Calculated properties

Q: What does r²SCAN give for tetragonal hafnium nickel germanide HfNiGe<sub>2</sub> [P4/nmm]?
A: The ρ<sub>calc</sub> is 10.06 g/cm³, the mean distance to the closest neighbouring atom is 2.555 angstrom, the lattice parameter a is 3.797 angstrom, the unit-cell parameter c is 8.761 angstrom and the Ni-site bond length averaged over the 4 nearest neighbours is 2.366 angstrom.

Q: What does HSE06 with spin–orbit coupling give for conduction electrons in orthorhombic Ba<sub>2</sub>SnS<sub>3</sub>F<sub>2</sub> [Pnma]?
A: The thermopower S with 1e+18 carriers/cm³ at 300 K is -490 μV K⁻¹, the thermopower S with 1e+19 carriers/cm³ at 300 K is -296 μV K⁻¹, the thermopower S with 1e+20 carriers/cm³ at 300 K is -133 μV K⁻¹ and the thermopower S with 1e+21 carriers/cm³ at 300 K is -21 μV K⁻¹.

Task: estimate the optPBE-vdW result for tetragonal Nb<sub>2</sub>CuSn intermetallic [P4/mmm].
Answer: density of states within about 0.2 eV of the Fermi energy 0.458 states/eV per atom

Task: estimate the r²SCAN result for orthorhombic lanthanum hafnium oxide La<sub>2</sub>HfO<sub>5</sub> [Pnma] (at 300 K).
Answer: median mean free path Λ of thermal energy carriers 12 nm, median v<sub>g</sub> of heat-carrying phonons 2.7 km s⁻¹ and median τ of heat-carrying phonons 5.1 ps

Task: estimate the r2SCAN with spin–orbit coupling result for α-LaS<sub>2</sub> [P2<sub>1</sub>/c] (remark: The undoped crystal's own electrons and holes change the coefficient by 10 μV/K or more up to 10¹⁸ per cm³ at 900 K, and the second set's often at heavier doping and lower temperature too. Those values hang on the gap, and on giving electrons and holes the same relaxation time. r2SCAN usually makes a gap too narrow. HSE06 gives these bands a gap of 1.33 eV).
Answer: Seebeck coefficient at zero doping and T = 600 K -56 μV K⁻¹ and Seebeck coefficient at zero doping and T = 900 K -31 μV K⁻¹

Task: estimate the r²SCAN result for tetragonal aluminum silicide Al<sub>4</sub>Si [I4/m].
Answer: reflectance dip wavelength 700 nm and reflectivity at the dip wavelength 85 %

Task: estimate the r2SCAN+U result for VO2 [P4/ncc].
Answer: rms vibrational amplitude of vanadium along a single axis at T = 298 K 0.063 angstrom and rms vibrational amplitude of oxygen along a single axis at T = 298 K 0.083 angstrom

Q: What does r²SCAN give for tetragonal Ba<sub>2</sub>PdPt<sub>3</sub>Ga<sub>4</sub> intermetallic [P-4m2]?
A: The single-crystal elastic constant C11 is 125 GPa, the single-crystal elastic constant C12 is 65.5 GPa, the single-crystal elastic constant C13 is 76.6 GPa, the single-crystal elastic constant C33 is 110 GPa, the single-crystal elastic constant C44 is 33.6 GPa and the single-crystal elastic constant C66 is 2.9 GPa.

Task: estimate the r²SCAN result for NiSi4P4 [P1].
Answer: volume per atom 16.9 Å³/atom

Q: What does r²SCAN give for hexagonal titanium gallium arsenide Ti<sub>6</sub>Ga<sub>2</sub>As [P-62m]?
A: The plasma frequency is 2.94 eV, the RMS Fermi velocity is 2.67 ×10⁵ m/s, the λ × ρ<sub>0</sub> is 15.8 ×10⁻¹⁶ Ω m², the lowest plasma frequency ω<sub>p</sub> is 1.73 eV, the largest principal plasma frequency is 4.47 eV and the ρ × λ (best axis) is 7.20 ×10⁻¹⁶ Ω m².

Task: estimate the r2SCAN with HSE06 band edges result for Zr<sub>i</sub> in monoclinic francium zirconium tungsten oxide Fr<sub>2</sub>ZrW<sub>3</sub>O<sub>12</sub> [C2] (in the growth that favours it most).
Answer: formation energy ΔE<sub>f</sub> with the Fermi level at the center of the bandgap 0.88 eV

Task: estimate the r2SCAN+rVV10 result for triclinic lithium strontium neptunium bromide Li<sub>2</sub>SrNpBr<sub>8</sub> [P-1].
Answer: E<sub>hull</sub> 53 meV per atom, cohesive energy of the solid 3.65 eV/atom, ρ<sub>calc</sub> 4.26 g/cm³ and heat of formation with spin-orbit effects included -1.820 eV/atom

Q: What does r2SCAN with spin–orbit coupling give for BaGa2B2O7 [Cmcm]?
A: The spin-splitting energy ΔE (VB) is 0.00 meV, the k-linear spin-splitting coefficient of the valence band is 0.00 eV Å, the conduction-electron spin splitting is 0.00 meV and the conduction band spin splitting parameter α<sub>c</sub> is 0.00 eV Å.

Task: estimate the r²SCAN result for hexagonal Fe<sub>6</sub>Ge<sub>2</sub>Si [P-62m].
Answer: principal EFG component V<sub>zz</sub> at the Ge site 9.70 ×10²¹ V/m², EFG asymmetry parameter η at the Ge site 0.00, absolute value of the nuclear quadrupole coupling constant of germanium 46.0 MHz, highest zero-field quadrupole resonance frequency of the Ge nuclei 7.66 MHz, principal EFG component V<sub>zz</sub> at the Si site -0.14 ×10²¹ V/m² and EFG asymmetry parameter η at the Si site 0.00

Q: What does r²SCAN give for Ca3LaNi2Co2N4 [Cmm2]?
A: The net magnetization is 0.09 μB per atom.

Q: What does r²SCAN give for Ca5Al2Bi [I4/mcm]?
A: The principal EFG component V<sub>zz</sub> at the Al site is 1.64 ×10²¹ V/m², the EFG asymmetry parameter η at the Al site is 0.64, the absolute value of the nuclear quadrupole coupling constant of aluminum is 5.83 MHz, the highest zero-field quadrupole resonance frequency of the Al nuclei is 1.64 MHz, the principal EFG component V<sub>zz</sub> at the Bi site is -2.46 ×10²¹ V/m² and the EFG asymmetry parameter η at the Bi site is 0.00.

Task: estimate the r²SCAN result for hexagonal Ti<sub>6</sub>ZnBi<sub>2</sub> intermetallic [P-62m].
Answer: principal EFG component V<sub>zz</sub> at the Zn site -3.17 ×10²¹ V/m², EFG asymmetry parameter η at the Zn site 0.02, absolute value of the nuclear quadrupole coupling constant of zinc 9.34 MHz, highest zero-field quadrupole resonance frequency of the Zn nuclei 2.80 MHz, principal EFG component V<sub>zz</sub> at the Bi site 15.8 ×10²¹ V/m² and EFG asymmetry parameter η at the Bi site 0.01

Q: What does r²SCAN give for monoclinic GeOSe [Cc]?
A: The m<sub>e</sub>* is 0.46 m0.

Q: What does rev-vdW-DF2 give for trigonal platinum palladium selenide Pt<sub>2</sub>PdSe<sub>6</sub> [P-31m]?
A: The density of states within about 0.2 eV of the Fermi energy is 0.271 states/eV per atom.

Q: What does r²SCAN give for hexagonal NbNiZn intermetallic [P6<sub>3</sub>/mmc]?
A: The principal EFG component V<sub>zz</sub> at the Nb site is 4.12 ×10²¹ V/m², the EFG asymmetry parameter η at the Nb site is 0.00, the absolute value of the nuclear quadrupole coupling constant of niobium is 31.9 MHz, the highest zero-field quadrupole resonance frequency of the Nb nuclei is 5.32 MHz, the principal EFG component V<sub>zz</sub> at the Ni site is 1.60 ×10²¹ V/m² and the EFG asymmetry parameter η at the Ni site is 0.00.

Task: estimate the r²SCAN result for monoclinic sodium lithium scandium sulfide NaLi<sub>2</sub>Sc<sub>3</sub>S<sub>6</sub> [C2/m].
Answer: principal EFG component V<sub>zz</sub> at the Na site -0.115 ×10²¹ V/m², EFG asymmetry parameter η at the Na site 0.34, absolute value of the nuclear quadrupole coupling constant of sodium 0.290 MHz, highest zero-field quadrupole resonance frequency of the Na nuclei 0.148 MHz, principal EFG component V<sub>zz</sub> at the Li site -0.007 ×10²¹ V/m² and EFG asymmetry parameter η at the Li site 0.74

Task: estimate the PET-MAD-S 1.6 (machine-learned potential) result for Na4CaBi2 [R-3m] (remark: without LO-TO splitting).
Answer: highest phonon wavenumber at q = 0 (without LO–TO splitting) 206 cm⁻¹

Task: estimate the r2SCAN+rVV10 result for Bi4Se3S3 [R3m].
Answer: modulus of elasticity in shear 21 GPa and Young's modulus (Y) 53 GPa

Q: What does r²SCAN give for monoclinic RbH<sub>5</sub>P<sub>2</sub>O<sub>8</sub> [C2/c] (remark: has imaginary modes; without LO-TO splitting)?
A: The highest phonon wavenumber at q = 0 (without LO–TO splitting) is 3102 cm⁻¹.

Q: What does LDA give for monoclinic Cd<sub>2</sub>Sn<sub>2</sub>AsP<sub>3</sub> [C2] (remark: doubtful: the gap is so narrow that the bands may be inverted)?
A: The m<sub>e</sub>* is 0.03 m0.

Q: What does HSE06 give for the cadmium silicon arsenide (101) [I-42d]/cadmium germanium arsenide (101) [I-42d] interface, lattice match 2 (remark: not checked against measurements)?
A: The valence band step from the substrate to the film is -0.26 eV and the conduction band step from the substrate to the film is 0.74 eV.

Task: estimate the r2SCAN+rVV10 result for the (100) cubic ordered CdTe<sub>0.875</sub>Se<sub>0.125</sub> surface [F-43m] (a half layer of Cd termination above Te<sub>3</sub>Se and, on the other side, a half layer of Cd termination above 4 Te).
Answer: surface energy γ̄ (mean of top and bottom surfaces) 0.45 J/m^2 and isotropic part of the mean tensile surface stress 0.1 N/m

As measured, MnCrF5 (orthorhombic) has a density of 3.73 g/cm³ (X-ray density).
Q: What does r2SCAN+U give for monoclinic manganese chromium fluoride MnCrF<sub>5</sub> [C2/c]?
A: The E<sub>hull</sub> is 15 meV per atom and the ρ<sub>calc</sub> is 3.71 g/cm³.

Task: estimate the r²SCAN result for the (01-18) rhombohedral praseodymium protactinium carbide PrPaC<sub>2</sub> surface [R-3m].
Answer: surface energy γ 1.41 J/m^2

Task: estimate the r²SCAN result for orthorhombic Ba<sub>4</sub>MgSi<sub>2</sub>N<sub>6</sub> [Fddd] (at 300 K).
Answer: phononic part of the thermal conductivity for heat flow along the crystallographic a axis 5.3 W m-1 K-1, b-axis lattice thermal conductivity 1.4 W m-1 K-1 and c-axis lattice thermal conductivity 2.0 W m-1 K-1

Task: estimate the r²SCAN result for trigonal Ta<sub>3</sub>NbGe<sub>2</sub>C<sub>2</sub> [P3m1] (remark: metallic, and in good metals electrons carry most of the heat).
Answer: bulk-to-shear modulus ratio 1.96, speed of sound (longitudinal) 5.60 km s⁻¹, shear wave velocity 3.09 km s⁻¹, mean sound speed 3.44 km s⁻¹, Debye temperature (Θ<sub>D</sub>) 423 K and minimum phonon thermal conductivity 1.1 W m-1 K-1

Task: estimate the r2SCAN+U result for triclinic Ca<sub>3</sub>Co<sub>2</sub>Te<sub>2</sub>O<sub>12</sub> [P1].
Answer: E<sub>hull</sub> 97 meV per atom, ρ<sub>calc</sub> 5.07 g/cm³ and heat of formation with spin-orbit effects included -1.911 eV/atom